WRhPt2 intermetallic (Pmmn, #59)
functional: r²SCAN
volume of the unit cell (8 atoms): 118.5 Å³

TaAl intermetallic (P4/mmm, #123)
functional: PET-OMAD-S (machine-learned potential)
volume of the unit cell: 32.62 Å³
number of formula units Z: 1

ordered AgI0.5Br0.5 (R-3m, #166)
functional: r2SCAN+rVV10
volume of the unit cell (hexagonal axes): 309.0 Å³
number of atoms in the cell: 12
volume per atom: 25.75 Å³

Hf2TiFe4Ge4 (hafnium titanium iron germanide) (Immm, #71)
functional: GGA-PBEsol
volume of the unit cell (Z = 2): 314.4 Å³
volume per atom: 14.29 Å³

In5GaAs2P4 (P1)
functional: PET-OMAD-S (machine-learned potential)
volume of the unit cell: 304.0 Å³
number of atoms in the cell: 12

Pt7SnSi2 (platinum tin silicide) (I4/mmm, #139)
functional: r²SCAN
volume of the unit cell (Z = 2): 315.6 Å³

LiNa2BiCl6 (R3)
functional: r²SCAN
volume of the unit cell (hexagonal axes): 755.7 Å³
number of formula units Z: 3

MgTaRuAu (F-43m)
functional: vdW-DF3-opt2
volume of the unit cell: 260.9 Å³
number of atoms in the cell: 16

PdAuPtSn2 intermetallic (P3m1, #156)
functional: MS1
volume of the unit cell (Z = 1): 95.59 Å³

Zn2Cr4CS (P-3m1, #164)
functional: GGA-PBEsol
remark: not the ground state
volume of the unit cell: 92.37 Å³
number of atoms in the cell: 8

TaWSi (tantalum tungsten silicide) (Ima2, #46)
functional: PET-MAD-S 1.6 (machine-learned potential)
volume of the unit cell: 181.7 Å³
number of formula units Z: 4
volume per atom: 15.14 Å³

Hg3SeTe2 (I-4m2, #119)
functional: GGA-PBEsol
volume of the unit cell (Z = 2): 392.3 Å³

Heusler GaTiCo2
functional: HSE06+D3
volume of the unit cell: 193.3 Å³
number of atoms in the cell: 16

Ga4InP3NSb (Cm, #8)
functional: PET-OMat-S (machine-learned potential)
volume of the unit cell (20 atoms): 425.0 Å³

Y2TaVO8 (yttrium tantalum vanadium oxide) (I-4m2, #119)
functional: PET-OMAD-S (machine-learned potential)
volume of the unit cell (Z = 2): 331.1 Å³
volume per atom: 13.80 Å³

Ga2CdZn3P2N8 (P1, #1)
functional: SG4
volume of the unit cell: 175.4 Å³
number of formula units Z: 1